Simulation summary

HSE06 hybrid DFT run on monoclinic Al5 As2 Sb3 (space group Cm, no. 8), under biaxial strain of +2.25% in the (001) plane, other dimensions fixed finished: lowest optical phonon at the zone centre (negative if imaginary) = 67.41 cm⁻¹
vdW-DF run on cubic Ag1 Sn2 (space group Fm-3m, no. 225), -0.8% biaxial strain parallel to (111) finished: lowest optical phonon at the zone centre (negative if imaginary) = 60.47 cm⁻¹
r2SCAN meta-GGA run on delafossite copper gallium oxide, at 5 gigapascals finished: lowest optical phonon at the zone centre (negative if imaginary) = 132.0 cm⁻¹, mean electronic relative permittivity = 5.523, long-wavelength refractive index (mean over directions) = 2.350, birefringence (extraordinary less ordinary index) = -0.327
r2SCAN meta-GGA run on orthorhombic Ag1 I2 Rb3 (space group Immm, no. 71) finished: lowest optical phonon at the zone centre (negative if imaginary) = 32.46 cm⁻¹